Computed values

r²SCAN run on ZrNb2Mn3 (P4/mmm) finished: colour CIELAB (L*) = 76, colour CIELAB (a*) = 2, colour CIELAB (b*) = 3, colour CIELAB (C*) = 4
r²SCAN run on Zr11Y (#191) finished: colour CIELAB (L*) = 81, colour CIELAB (a*) = 2, colour CIELAB (b*) = 1, colour CIELAB (C*) = 2